Simulation summary

RuB (P63/mmc), (11-23) surface
functional: DFT-r2SCAN
surface energy σ: 2.42 J/m²

Nd2Co2Al (Immm)
functional: DFT-r2SCAN
Fermi-level density of states: 0.56 per eV per atom

Zr6GaC4 (Cmcm)
functional: DFT-r2SCAN
spontaneous magnetization: 0.021 T
P(EF): 0.0 %

LiF (lithium fluoride) (P63/mmc)
functional: derived from diffusion Monte Carlo on cohesion (with LDA's fixed nodes) and from the RPA on formation and cohesion (on r²SCAN's orbitals)
RPA underestimate of E_coh: 0.24 eV/atom

Ti2TaPt3 (Imma)
functional: DFT-r2SCAN
theoretical Eg^SOC: 0.00 eV

As2Se2S (C2/m), F at the S position (FS)
functional: DD-RSH-CAM
charge-state transition level (-/+) referenced to the VBM: 0.73 eV
charge-state transition level (-/+) under the CBM: 0.30 eV

TaIr (Pmma), (001) surface, 4.8 Å film
functional: DFT-HSE06
vacuum work function: 4.61 eV

interface of Ba0.5Ca0.5Hf0.25Sn0.75O3 with LaxY1−xScO3 (x = 0.5), pseudomorphic on Ba0.5Pb0.5TiO3(001)
functional: a dielectric-dependent hybrid+SOC
VBM of the first layer relative to the second layer: -0.852 eV
theoretical Eg(first layer): 5.34 eV
theoretical Eg(second layer): 6.34 eV

Rb3Ho2SbTe6 (C2/m)
functional: r²SCAN+rVV10
remark: 4f levels left out
distance to the convex hull: 2 meV/atom
density: 5.58 g/cm^3

Er2HfS5 (Pnma), F at the S position (FS), Wyckoff 8d, x = 0.1, y = 0.04, z = 0.66
functional: r²SCAN with HSE06 band edges
remark: 4f levels left out
charge-state transition level (0/+) referenced to the VBM: 2.05 eV
charge-state transition level (0/+) under the CBM: 0.03 eV

MgRu2Si2 (P4/mbm), Ru-99 Mossbauer data
functional: DFT-r2SCAN
Ru IS vs. Ru metal: -0.41 mm/s
quadrupolar coupling constant at the Ru nucleus: -0.40 mm/s
principal component of the electric field gradient at the ruthenium site: -5.20 ×10²¹ V/m²
ruthenium electric field gradient (EFG) asymmetry parameter: 0.52

HfZrS2Te2 (Cm), sheet, 1 layer
functional: r²SCAN+D3(BJ)
conduction band minimum below the vacuum level: 4.95 eV

SrRuO3 (monostrontium ruthenate) (R-3c)
functional: DFT-r2SCAN
Curie point Tc: 580 K
mean-field ordering temperature: 777 K
Curie–Weiss θ: 777 K
bandwidth of spin-wave excitations: 423 meV
expt.: SrRuO3 (Pnma): Curie-Weiss temperature 164 K (polycrystal, Curie-Weiss fit); SrRuO3 (perovskite, Pnma): Curie temperature 160 K (approximate)

Au2Cu2Sn (P4/mbm), (100) surface plane, 6.9 Å thick layer
functional: DFT-r2SCAN
surface energy σ: 0.82 J/m²

Nb2CSe2 (R-3m), two-dimensional (2D) nanosheet, thickness of 2 layers
functional: r²SCAN+rVV10
cleavage energy: 0.44 J/m²

Mg5Au4Ge (P4/mmm)
functional: DFT-r2SCAN
mean atomic volume: 17.8 Å3/atom

CaCuF6 (R-3m)
functional: DFT-r2SCAN
Fermi-level density of states: 0.22 per eV per atom

NbCo4Ag (F-43m)
functional: rMGGAC
density of states N(E) averaged over approximately EF ± 0.4 eV: 0.893 states/eV per atom
DOS spin polarization near EF: -47.31 %
maximum local spin moment: 1.747 Bohr magnetons

Cs2LaNp3O12 (C2/m)
functional: r²SCAN+U
distance to the convex hull: 22 meV/atom
density: 6.21 g/cm^3

Na3As-type trisodium antimonide
functional: DFT-PBE
formation energy per atom: -0.44 eV/atom
expt.: formation enthalpy -227 kJ/mol (hexagonal, 298 K)

Hf2V3Mn (R-3m)
functional: DFT-r2SCAN
closest V–Mn contact distance: 2.56 angstrom
closest Hf–V contact distance: 2.99 angstrom

RbGdW2O8 (C2/c), T = 600 K
functional: DFT-r2SCAN
lattice contribution to the thermal conductivity: 1.7 W m⁻¹ K⁻¹
kL (no isotope scattering): 1.7 W m⁻¹ K⁻¹
κL at 100 nm grain size: 1.5 W m⁻¹ K⁻¹
lattice component of thermal diffusivity: 0.60 mm²/s
volumetric specific heat at constant volume: 2.79 MJ/(m³ K)
heat-capacity-weighted anharmonic phonon linewidth as a percentage of frequency: 3.7

MoTeS on ZrNCl
functional: HSE06 with r²SCAN's spin-orbit shift
theoretical Eg(bottom layer): 2.88 eV
theoretical Eg(top layer): 1.49 eV

CH5ClNO3PZn (P21/c)
functional: r²SCAN+rVV10
electron effective mass me* at 28° to [101]: 0.55 mₑ
effective mass of electrons along the crystallographic b axis: 0.56 mₑ
electron effective mass me* at 3° to [10−1]: 1.2 mₑ